Simulation summary

D022 TiAl3 (I4/mmm) | HSE06 hybrid DFT | unit-cell volume (8 atoms): 125.3 Å³
KVF6 (R-3) | r2SCAN meta-GGA | cell volume V (hexagonal axes): 333.8 Å³ | number of atoms in the cell: 24